DFT results

- Cd2SnSiAs4 (space group I-4, tetragonal): r²SCAN average linear thermal expansion coefficient at 300 K 5.443 ppm/K, mode-averaged Grüneisen parameter at T = 300 K 0.678, Cp(300 K) 186.80 J/(mol K), entropy at 298.15 K 291.60 J/(mol K)
- BaCaZn17 (space group R3m): r²SCAN energy above the convex hull 63 meV atom⁻¹, cohesive energy per atom 1.70 eV atom⁻¹, DOS(EF) 0.33 per eV per atom, bare linear specific-heat coefficient γb 14.8 mJ/(mol K²), calculated density 6.77 g/cm3
- β-brass (CuZn): r²SCAN lattice vibrational entropy at 50 K 8.4 J/(mol K), lattice vibrational entropy at 100 K 26.0 J/(mol K), lattice vibrational entropy at 200 K 54.0 J/(mol K), lattice vibrational entropy at 298 K 72.4 J/(mol K), lattice vibrational entropy at 600 K 106.4 J/(mol K), lattice vibrational entropy at 1000 K 131.8 J/(mol K)
- Ba4AgP (space group P4/mmm, tetragonal): r²SCAN energy above the convex hull 61 meV atom⁻¹, cohesive energy per atom 2.95 eV atom⁻¹, DOS(EF) 0.56 per eV per atom, bare linear specific-heat coefficient γb 7.92 mJ/(mol K²), calculated density 4.61 g/cm3
- Sc13Hf2 (space group P-1, triclinic): r²SCAN energy above the convex hull 87 meV atom⁻¹, cohesive energy per atom 4.25 eV atom⁻¹, DOS(EF) 1.15 per eV per atom, bare linear specific-heat coefficient γb 40.6 mJ/(mol K²), calculated density 4.33 g/cm3, formation energy E_f calculated with spin–orbit coupling (SOC) 0.084 eV atom⁻¹
- Ca5AgAu2 (space group I4/mcm): r²SCAN energy above the convex hull 0.0 meV atom⁻¹, cohesive energy per atom 3.09 eV atom⁻¹, DOS(EF) 0.59 per eV per atom, bare linear specific-heat coefficient γb 11.04 mJ/(mol K²), calculated density 5.10 g/cm3, formation energy E_f calculated with spin–orbit coupling (SOC) -0.579 eV atom⁻¹
- Y6RuTe5 (space group C2/m): r2SCAN+rVV10 energy above the convex hull 0.0 meV atom⁻¹, cohesive energy per atom 5.19 eV atom⁻¹, DOS(EF) 0.39 per eV per atom, bare linear specific-heat coefficient γb 11.2 mJ/(mol K²), calculated density 6.05 g/cm3, formation energy E_f calculated with spin–orbit coupling (SOC) -1.406 eV atom⁻¹
- NiSBr (space group Pmmn, orthorhombic): r2SCAN+rVV10 energy above the convex hull 138 meV atom⁻¹, cohesive energy per atom 3.60 eV atom⁻¹, DOS(EF) 0.50 per eV per atom, bare linear specific-heat coefficient γb 3.51 mJ/(mol K²), calculated density 4.75 g/cm3
- TaCr2 (space group Fd-3m, cubic): r²SCAN heat capacity at constant volume (50 K) 13.2 J/(mol K), heat capacity at constant volume (100 K) 38.1 J/(mol K), heat capacity at constant volume (200 K) 61.2 J/(mol K), heat capacity at constant volume (298 K) 68.1 J/(mol K), heat capacity at constant volume (600 K) 73.2 J/(mol K), heat capacity at constant volume (1000 K) 74.1 J/(mol K) [expt.: TaCr2 (phase not stated): heat capacity = 17.34 cal/(mol K) (298 K)]
- YMg2Cu2 (space group I4/mmm): r²SCAN energy above the convex hull 54 meV atom⁻¹, cohesive energy per atom 3.20 eV atom⁻¹, DOS(EF) 0.58 per eV per atom, bare linear specific-heat coefficient γb 6.85 mJ/(mol K²), calculated density 4.52 g/cm3
- FePdAl2 (space group P4/mmm, tetragonal): PBEsol+DMFT Sommerfeld parameter γ 2.536 mJ/(mol K²)
- LaRhPtAl2 (space group P4/nmm), (100) surface, 8.7 Å film: PBEsol+DMFT Sommerfeld parameter γ 9.220 mJ/(mol K²)
- SrPdP (1 0 0) (space group I41md, tetragonal), 8.4 Å film: PBEsol+DMFT Sommerfeld parameter γ 5.139 mJ/(mol K²)
- monoclinic neodymium aluminum borate (NdAl3(BO3)4) (space group C2/c, monoclinic): r²SCAN heat capacity at constant volume (50 K) 22 J/(mol K), heat capacity at constant volume (100 K) 82 J/(mol K), heat capacity at constant volume (200 K) 208 J/(mol K), heat capacity at constant volume (298 K) 292 J/(mol K), heat capacity at constant volume (600 K) 414 J/(mol K), heat capacity at constant volume (1000 K) 462 J/(mol K)
- Ta2VMo (space group Fm-3m): r²SCAN energy above the convex hull 58 meV atom⁻¹, cohesive energy per atom 6.66 eV atom⁻¹, DOS(EF) 0.78 per eV per atom, bare linear specific-heat coefficient γb 7.36 mJ/(mol K²), calculated density 12.81 g/cm3, formation energy E_f calculated with spin–orbit coupling (SOC) -0.120 eV atom⁻¹
- LaY3Fe4C4 (space group I4mm): PBEsol+DMFT Sommerfeld parameter γ 30.37 mJ/(mol K²)
- Co5Al4Ge (space group P4/mmm): PBEsol+DMFT Sommerfeld parameter γ 25.15 mJ/(mol K²)
- Co2Pt2NiAl (space group P4mm, tetragonal): PBEsol+DMFT Sommerfeld parameter γ 74.58 mJ/(mol K²)
- Sc10Ga3As3 (space group P-62m, hexagonal): r²SCAN energy above the convex hull 0.0 meV atom⁻¹, cohesive energy per atom 4.53 eV atom⁻¹, DOS(EF) 0.45 per eV per atom, bare linear specific-heat coefficient γb 17.0 mJ/(mol K²), calculated density 4.56 g/cm3
- Nb6VRh (space group Pm-3, cubic): r²SCAN energy above the convex hull 35 meV atom⁻¹, cohesive energy per atom 6.23 eV atom⁻¹, DOS(EF) 1.01 per eV per atom, bare linear specific-heat coefficient γb 19.04 mJ/(mol K²), calculated density 8.59 g/cm3
- Hf2VAl3 (space group P63/mmc, hexagonal): r²SCAN energy above the convex hull 28 meV atom⁻¹, cohesive energy per atom 5.15 eV atom⁻¹, DOS(EF) 0.25 per eV per atom, bare linear specific-heat coefficient γb 3.54 mJ/(mol K²), calculated density 7.78 g/cm3, formation energy E_f calculated with spin–orbit coupling (SOC) -0.459 eV atom⁻¹
- IrCo (0001) (space group R-3m, rhombohedral), 8.3 Å film: PBEsol+DMFT Sommerfeld parameter γ 18.922 mJ/(mol K²)
- Sc4FeZn3 (space group P4/mmm): r²SCAN energy above the convex hull 51 meV atom⁻¹, cohesive energy per atom 3.44 eV atom⁻¹, DOS(EF) 0.87 per eV per atom, bare linear specific-heat coefficient γb 16.32 mJ/(mol K²), calculated density 4.97 g/cm3
- Rh4IrZn5 (space group P4/mmm, tetragonal): r²SCAN energy above the convex hull 18 meV atom⁻¹, cohesive energy per atom 4.01 eV atom⁻¹, DOS(EF) 0.53 per eV per atom, bare linear specific-heat coefficient γb 12.5 mJ/(mol K²), calculated density 11.58 g/cm3, formation energy E_f calculated with spin–orbit coupling (SOC) -0.380 eV atom⁻¹
- Ni3Pt2Ag (space group Cm, monoclinic): PBEsol+DMFT Sommerfeld parameter γ 66.78 mJ/(mol K²)
- Sc2GaN3 (space group P-3m1, trigonal): GGA-PBEsol lowest zone-centre optic mode frequency (negative when imaginary) 115.8 1/cm, average linear thermal expansion coefficient at 300 K 9.181 ppm/K, linear thermal expansivity normal to the c-axis at 300 K 8.758 ppm/K, linear thermal expansion coefficient parallel to the c axis at 300 K 10.03 ppm/K, mode-averaged Grüneisen parameter at T = 300 K 1.976, Cp(300 K) 117.48 J/(mol K)
- V2FeCo (space group P4/mmm, tetragonal): r²SCAN energy above the convex hull 94 meV atom⁻¹, cohesive energy per atom 4.75 eV atom⁻¹, DOS(EF) 0.85 per eV per atom, bare linear specific-heat coefficient γb 8.04 mJ/(mol K²), calculated density 7.42 g/cm3
- TaNbWMo (space group P4/nmm, tetragonal): PBEsol+DMFT Sommerfeld parameter γ 5.680 mJ/(mol K²)
- TiWPtAl3 (space group Amm2, orthorhombic), -1% uniaxial strain along [010]: PBEsol+DMFT Sommerfeld parameter γ 3.738 mJ/(mol K²)
- Nb3WC4 (space group Fmm2, orthorhombic): PBEsol+DMFT Sommerfeld parameter γ 8.976 mJ/(mol K²)
- Tb6FeBi2 (space group P-62m, hexagonal): r2SCAN+rVV10 DOS(EF) 0.59 per eV per atom, bare linear specific-heat coefficient γb 12.60 mJ/(mol K²), calculated density 9.45 g/cm3, total magnetization excluding 4f moments 0.00 μB per formula unit
- inverse spinel NiFe2O4 (space group Imma): r2SCAN+U lattice vibrational entropy at 50 K 4.2 J/(mol K), lattice vibrational entropy at 100 K 21.7 J/(mol K), lattice vibrational entropy at 200 K 72.8 J/(mol K), lattice vibrational entropy at 298 K 120.4 J/(mol K), lattice vibrational entropy at 600 K 225.4 J/(mol K), lattice vibrational entropy at 1000 K 310.8 J/(mol K) [expt.: NiFe2O4 (trevorite, Fd-3m): standard entropy = 31.5 cal/(mol K) (298.15 K)]